Sn2Si3C3 (Pm) | HSE06 | volume of the unit cell: 119.5 Å³ | number of formula units Z: 1 | volume per atom: 14.93 Å³
FeTa4Te4 (Pbam) | r²SCAN+rVV10 | volume of the unit cell: 941.0 Å³ | number of atoms in the cell: 36 | volume per atom: 26.14 Å³
BaAg2Si2 (I4/mmm) | LDA | volume of the unit cell: 203.0 Å³ | number of formula units Z: 2
NaLuCl4 (P2/c) | r²SCAN+rVV10 | volume of the unit cell: 309.6 Å³ | number of atoms in the cell: 12
Ga5Al2As5Sb2 (R3m) | GFN1-xTB (tight binding) | volume of the unit cell (hexagonal axes): 1036 Å³ | number of atoms in the cell: 42
Nb2AlN (R-3m) | HSE06 | volume of the unit cell (hexagonal axes, Z = 3): 167.5 Å³
L11 CuPt | PBEsol | volume of the unit cell (hexagonal axes): 80.42 Å³ | number of atoms in the cell: 6
RbAg3Te2 (P-3m1) | r²SCAN+D4 | volume of the unit cell: 211.6 Å³ | number of atoms in the cell: 6
NaFeAs2O7 (P21) | r²SCAN+U | volume of the unit cell: 288.2 Å³ | number of atoms in the cell: 22
SnS2 (Fdd2) | r²SCAN | volume of the unit cell: 2310 Å³ | number of atoms in the cell: 72
SiGe (P3m1) | revTPSS | volume of the unit cell: 215.2 Å³ | number of atoms in the cell: 10
Ca2Au7 (Cmcm) | r²SCAN | volume of the unit cell (36 atoms): 724.3 Å³
ScMg7N2 (P-3m1) | r²SCAN | volume of the unit cell (Z = 1): 181.3 Å³ | volume per atom: 18.13 Å³
MnVAlO4 (Imma) | PBE+U | volume of the unit cell: 306.0 Å³ | number of atoms in the cell: 28
MnHf2S4 (Fd-3m) | r²SCAN | volume of the unit cell (56 atoms): 1152 Å³
MgZn (C2/m) | PET-MAD-S 1.6 (machine-learned potential) | volume of the unit cell (8 atoms): 141.2 Å³